First-principles data

* NaTaN2 (space group R-3m): r²SCAN ρ 8.11 g/cm³
* RbLa2Br5 (space group I4/mcm): r2SCAN+rVV10 ρ 5.07 g/cm³, atomization energy per atom 4.12 eV per atom
* BiAsTe2Se (space group R3m): r2SCAN+rVV10 magnetic moment 0.00 μ_B/atom
* zircon-type HfSiO4: r2SCAN+rVV10 ρ 6.99 g/cm³, decomposition energy (negative if stable) -50 meV/atom, atomization energy per atom 7.33 eV per atom [measured: density = 7 g/cm³ (hafnon, zircon type)]
* Cs2PdS2 (space group Immm): r2SCAN+rVV10 with independent particles and HSE06's gap IPA optical dielectric constant 5.33, polarization-dependent absorption edge shift 0.03 eV, maximum theoretical power conversion efficiency (PCE) of a solar absorber layer 500 nm thick 4.9 %, absorption coefficient at 589 nm 0.00 per μm
* V4GeSiC2 (space group P-6m2): r²SCAN ρ 5.95 g/cm³, atomization energy per atom 5.87 eV per atom, density of states at the Fermi level 0.57 per eV per atom
* Ca2Sn5Sb (space group P4/mmm), compare: mixture: LDA DFT-LDA atomic volume 25.00 Å3/atom, E_form calculated within the LDA -0.474 eV per atom
* MoNi4Be5 (space group P4/mmm): r²SCAN ρ 6.68 g/cm³, decomposition energy (negative if stable) 61 meV/atom, atomization energy per atom 4.68 eV per atom, density of states at the Fermi level 0.43 per eV per atom
* FeZn3 (space group Pm-3m), double counting: fixed, kelvin: 600: PBEsol+DMFT at 600 K with a fixed double counting magnetic-ion share of the DMFT DOS at the gap edge where that share is smaller (0 if gapless or if a wide band sets the gap) 0.0 %
* half-Heusler FeTiTe: r²SCAN ρ 7.70 g/cm³, decomposition energy (negative if stable) 150 meV/atom, atomization energy per atom 4.28 eV per atom
* IrSi2 (space group Cmce): r²SCAN formation energy per atom -0.52 eV per atom
* Hf2Ge2TeSe (space group P4/nmm): r²SCAN ρ 9.15 g/cm³, decomposition energy (negative if stable) 22 meV/atom, atomization energy per atom 5.09 eV per atom, density of states at the Fermi level 0.16 per eV per atom